Computed values

Compound, Symmetry, Case, Method, Remark, Result
Cs2TeOF4, Cmcm, electrons, r²SCAN + SOC, -, Seebeck coefficient at 300 K (doping 1e+18 per cm³) -694 μV/K; Seebeck coefficient at 300 K (doping 1e+19 per cm³) -495 μV/K; Seebeck coefficient at 300 K (doping 1e+20 per cm³) -299 μV/K; Seebeck coefficient at 300 K (doping 1e+21 per cm³) -113 μV/K
Li2B10H10, P6422, holes, r²SCAN + SOC, "The holes are so heavy that they may hop rather than move in bands, which the calculation assumes", Seebeck coefficient at 300 K (doping 1e+18 per cm³) 791 μV/K; Seebeck coefficient at 300 K (doping 1e+19 per cm³) 593 μV/K; Seebeck coefficient at 300 K (doping 1e+20 per cm³) 395 μV/K; Seebeck coefficient at 300 K (doping 1e+21 per cm³) 204 μV/K
LuOBr, P4/nmm, n-type carriers, HSE06 + SOC, -, Seebeck coefficient at 300 K (doping 1e+18 per cm³) -436 μV/K; Seebeck coefficient at 300 K (doping 1e+19 per cm³) -241 μV/K; Seebeck coefficient at 300 K (doping 1e+20 per cm³) -82 μV/K; Seebeck coefficient at 300 K (doping 1e+21 per cm³) -25 μV/K
CaAu₂SnSe₄, I222, n-type carriers, r²SCAN + SOC, -, Seebeck coefficient at 300 K (doping 1e+18 per cm³) -424 μV/K; Seebeck coefficient at 300 K (doping 1e+19 per cm³) -232 μV/K; Seebeck coefficient at 300 K (doping 1e+20 per cm³) -90 μV/K; Seebeck coefficient at 300 K (doping 1e+21 per cm³) -53 μV/K
BaRh₂Si₉, C2/c, holes, r²SCAN + SOC, "The undoped crystal's own electrons and holes change the coefficient by 10 μV/K or more up to 10¹⁹ per cm³ at 300 K, up to 10²⁰ at 600 K and up to 10²⁰ at 900 K, and the second set's often at heavier doping and lower temperature too. Those values hang on the gap, and on giving electrons and holes the same relaxation time. HSE06 gives these bands a gap of 0.33 eV", Seebeck coefficient at 300 K (doping 1e+18 per cm³) 203 μV/K; Seebeck coefficient at 300 K (doping 1e+19 per cm³) 293 μV/K; Seebeck coefficient at 300 K (doping 1e+20 per cm³) 161 μV/K; Seebeck coefficient at 300 K (doping 1e+21 per cm³) 57 μV/K
CuMg2AlSe4, I-42m, holes, r²SCAN + SOC, -, Seebeck coefficient at 300 K (doping 1e+18 per cm³) 683 μV/K; Seebeck coefficient at 300 K (doping 1e+19 per cm³) 486 μV/K; Seebeck coefficient at 300 K (doping 1e+20 per cm³) 301 μV/K; Seebeck coefficient at 300 K (doping 1e+21 per cm³) 154 μV/K
PbZrO₃, R-3c, holes, HSE06 + SOC, -, Seebeck coefficient at 300 K (doping 1e+18 per cm³) 553 μV/K; Seebeck coefficient at 300 K (doping 1e+19 per cm³) 356 μV/K; Seebeck coefficient at 300 K (doping 1e+20 per cm³) 171 μV/K; Seebeck coefficient at 300 K (doping 1e+21 per cm³) 53 μV/K
WMoSe₃S, P-6m2, holes, HSE06 + SOC, -, Seebeck coefficient at 300 K (doping 1e+18 per cm³) 401 μV/K; Seebeck coefficient at 300 K (doping 1e+19 per cm³) 204 μV/K; Seebeck coefficient at 300 K (doping 1e+20 per cm³) 67 μV/K; Seebeck coefficient at 300 K (doping 1e+21 per cm³) 35 μV/K
CaSnTeO6, P312, electrons, r²SCAN + SOC, -, Seebeck coefficient at 300 K (doping 1e+18 per cm³) -386 μV/K; Seebeck coefficient at 300 K (doping 1e+19 per cm³) -198 μV/K; Seebeck coefficient at 300 K (doping 1e+20 per cm³) -61 μV/K
InGaF₄, C2/c, holes, HSE06 + SOC, -, Seebeck coefficient at 300 K (doping 1e+18 per cm³) 550 μV/K; Seebeck coefficient at 300 K (doping 1e+19 per cm³) 353 μV/K; Seebeck coefficient at 300 K (doping 1e+20 per cm³) 169 μV/K; Seebeck coefficient at 300 K (doping 1e+21 per cm³) 33 μV/K
CuAlGeTe4, I-4, holes, r²SCAN + SOC, "The undoped crystal's own electrons and holes change the coefficient by 10 μV/K or more up to 10¹⁸ per cm³ at 300 K, up to 10¹⁹ at 600 K and up to 10²⁰ at 900 K, and the second set's often at heavier doping and lower temperature too. Those values hang on the gap, and on giving electrons and holes the same relaxation time. r2SCAN usually makes a gap too narrow. HSE06 gives these bands a gap of 0.56 eV", Seebeck coefficient at 300 K (doping 1e+18 per cm³) 304 μV/K; Seebeck coefficient at 300 K (doping 1e+19 per cm³) 192 μV/K; Seebeck coefficient at 300 K (doping 1e+20 per cm³) 104 μV/K; Seebeck coefficient at 300 K (doping 1e+21 per cm³) 44 μV/K
YIn(PO₄)₂, I-4m2, holes, HSE06 + SOC, -, Seebeck coefficient at 300 K (doping 1e+18 per cm³) 675 μV/K; Seebeck coefficient at 300 K (doping 1e+19 per cm³) 478 μV/K; Seebeck coefficient at 300 K (doping 1e+20 per cm³) 284 μV/K; Seebeck coefficient at 300 K (doping 1e+21 per cm³) 127 μV/K
Mg₆GeO₈, Fm-3m, holes, r²SCAN + SOC, -, Seebeck coefficient at 300 K (doping 1e+18 per cm³) 793 μV/K; Seebeck coefficient at 300 K (doping 1e+19 per cm³) 595 μV/K; Seebeck coefficient at 300 K (doping 1e+20 per cm³) 397 μV/K; Seebeck coefficient at 300 K (doping 1e+21 per cm³) 204 μV/K
MgHg₂CdSe₄, I-42m, n-type carriers, HSE06 + SOC, -, Seebeck coefficient at 300 K (doping 1e+18 per cm³) -204 μV/K; Seebeck coefficient at 300 K (doping 1e+19 per cm³) -68 μV/K
rock-salt ScSb, Fm-3m, holes, HSE06 + SOC, -, Seebeck coefficient at 300 K (doping 1e+18 per cm³) -6 μV/K; Seebeck coefficient at 300 K (doping 1e+19 per cm³) -6 μV/K; Seebeck coefficient at 300 K (doping 1e+20 per cm³) -5 μV/K; Seebeck coefficient at 300 K (doping 1e+21 per cm³) -1 μV/K
Ga₄As₃N, P-43m, n-type carriers, HSE06 + SOC, -, Seebeck coefficient at 300 K (doping 1e+18 per cm³) -14 μV/K; Seebeck coefficient at 300 K (doping 1e+19 per cm³) -48 μV/K; Seebeck coefficient at 300 K (doping 1e+20 per cm³) -35 μV/K
Sr₄Sn₄O₁₁, P1, n-type carriers, r²SCAN + SOC, -, Seebeck coefficient at 300 K (doping 1e+18 per cm³) -540 μV/K; Seebeck coefficient at 300 K (doping 1e+19 per cm³) -346 μV/K; Seebeck coefficient at 300 K (doping 1e+20 per cm³) -173 μV/K; Seebeck coefficient at 300 K (doping 1e+21 per cm³) -72 μV/K
MgCdSeS, P3m1, n-type carriers, r²SCAN + SOC, -, Seebeck coefficient at 300 K (doping 1e+18 per cm³) -280 μV/K; Seebeck coefficient at 300 K (doping 1e+19 per cm³) -111 μV/K; Seebeck coefficient at 300 K (doping 1e+20 per cm³) -29 μV/K
HfPN₃, C2/c, n-type carriers, r²SCAN + SOC, -, Seebeck coefficient at 300 K (doping 1e+18 per cm³) -606 μV/K; Seebeck coefficient at 300 K (doping 1e+19 per cm³) -409 μV/K; Seebeck coefficient at 300 K (doping 1e+20 per cm³) -220 μV/K; Seebeck coefficient at 300 K (doping 1e+21 per cm³) -52 μV/K
LaY₇O₁₂, C2/c, n-type carriers, r²SCAN + SOC, -, Seebeck coefficient at 300 K (doping 1e+18 per cm³) -431 μV/K; Seebeck coefficient at 300 K (doping 1e+19 per cm³) -238 μV/K; Seebeck coefficient at 300 K (doping 1e+20 per cm³) -82 μV/K; Seebeck coefficient at 300 K (doping 1e+21 per cm³) -29 μV/K
BaSrTiSe₄, P2₁/m, holes, HSE06 + SOC, -, Seebeck coefficient at 300 K (doping 1e+18 per cm³) 620 μV/K; Seebeck coefficient at 300 K (doping 1e+19 per cm³) 422 μV/K; Seebeck coefficient at 300 K (doping 1e+20 per cm³) 225 μV/K; Seebeck coefficient at 300 K (doping 1e+21 per cm³) 57 μV/K
rhombohedral BaBiO₃, R-3, n-type carriers, HSE06 + SOC, -, Seebeck coefficient at 300 K (doping 1e+18 per cm³) -416 μV/K; Seebeck coefficient at 300 K (doping 1e+19 per cm³) -224 μV/K; Seebeck coefficient at 300 K (doping 1e+20 per cm³) -75 μV/K
Cs₂TeO₃, P321, holes, r²SCAN + SOC, -, Seebeck coefficient at 300 K (doping 1e+18 per cm³) 723 μV/K; Seebeck coefficient at 300 K (doping 1e+19 per cm³) 525 μV/K; Seebeck coefficient at 300 K (doping 1e+20 per cm³) 328 μV/K; Seebeck coefficient at 300 K (doping 1e+21 per cm³) 138 μV/K
BaIn₂, Imma, holes, r²SCAN + SOC, "The undoped crystal's own electrons and holes change the coefficient by 10 μV/K or more up to 10²¹ per cm³ at 300 K, up to 10²¹ at 600 K and up to 10²¹ at 900 K, and the second set's often at heavier doping and lower temperature too. Those values hang on the overlap, and on giving electrons and holes the same relaxation time. r2SCAN can close a real gap. HSE06 gives these bands no gap", Seebeck coefficient at 300 K (doping 1e+18 per cm³) 1 μV/K; Seebeck coefficient at 300 K (doping 1e+19 per cm³) 1 μV/K; Seebeck coefficient at 300 K (doping 1e+20 per cm³) 1 μV/K; Seebeck coefficient at 300 K (doping 1e+21 per cm³) 10 μV/K